First-principles data

Crystal	Symmetry	Method	Result
Hf2ZrS5Se	P3m1, No. 156	rev-vdW-DF2	cell volume V (9 atoms) 203.1 Å³
CaIr2Al2	P4/mbm	r²SCAN	cell volume V 161.9 Å³; number of formula units Z 2; volume per atom 16.19 Å³
CdAlSbSe	R3m	HSE06	cell volume V (hexagonal axes, Z = 6) 699.4 Å³
WCo6Al5	Cmmm, No. 65	r²SCAN	cell volume V (24 atoms) 285.6 Å³